Computed values

* triclinic GaPSe₂S₂ in #1: r2SCAN+rVV10 electron band mass 0.82 m_0
* triclinic AgCaP₃O₉ in #2: r²SCAN electron band mass 0.63 m_0
* orthorhombic C₇H₈N₄ in #18: r2SCAN+rVV10 electron band mass 1.90 m_0
* TiCl2 in R3m, sheet, 2 layers: HSE06+D3(BJ) electron band mass 1.31 m_0
* monoclinic NpNa₂Cs₂Te₄ in #12: r2SCAN+rVV10 electron band mass 5.90 m_0
* CsLaTe2 in P63/mmc: r2SCAN+rVV10 electron band mass 0.59 m_0
* Rb2CaZn2Se4 in C2/m: PBEsol+D3(BJ) electron band mass 0.20 m_0
* cubic LuTlCs₂F₆ in #225: r²SCAN electron band mass 0.88 m_0
* monoclinic CdCaRbBr₅ in #15: r2SCAN+rVV10 electron band mass 0.44 m_0
* rhombohedral RbIBr₂ (rubidium dibromoiodate) in #166: GGA-PBEsol electron band mass 0.81 m_0
* CsTlRhCl6 in P312: r2SCAN+rVV10 electron band mass 34.00 m_0
* Ba3GaAs3 in Pnma: r2SCAN+rVV10 electron band mass 0.74 m_0
* trigonal SnZr₄S₇Se₃ in #156: r2SCAN+D3(BJ) electron band mass 0.55 m_0
* K3LaTb2Se6 in C2/m: r2SCAN+rVV10 electron band mass 0.57 m_0
* hexagonal ULa₃O₆Cl₃ in #176: r²SCAN electron band mass 8.20 m_0
* orthorhombic PdAg₂TlF₈ in #65: r²SCAN electron band mass 1.20 m_0